Calculated properties

According to DFT-r2SCAN, Li3Mn2SnAs [P4/nmm] has a volume of the conventional unit cell (14 atoms) of 248.9 Å³.

At the PET-OMat-S (machine-learned potential) level, InCuNiTi [No. 216] shows a volume of the conventional unit cell (Z = 4) of 235.2 Å³ and a volume per atom of 14.70 Å³.

At the PET-OMAD-S (machine-learned potential) level, CdPt2Sc [No. 123] shows a volume of the conventional unit cell of 67.86 Å³ and a number of formula units Z of 1.

According to HSE06+D3(BJ), ReLi2Cl6 [No. 148] has a volume of the conventional unit cell (hexagonal axes) of 557.0 Å³ and a number of atoms in the cell of 27.

At the DFT-PBE level, CdZnSn2O6 [R3] shows a volume of the conventional unit cell (hexagonal axes) of 382.1 Å³ and a number of formula units Z of 3.

According to r2SCAN+rVV10, Ti3Ta2C5 [No. 71] has a volume of the conventional unit cell (Z = 2) of 210.0 Å³.

At the DFT (LDA) level, NbPSe [No. 129] shows a volume of the conventional unit cell of 102.5 Å³ and a number of formula units Z of 2.

At the DFT-r2SCAN level, K4Na2PBi [No. 38] shows a volume of the conventional unit cell of 556.9 Å³, a number of formula units Z of 2 and a volume per atom of 34.81 Å³.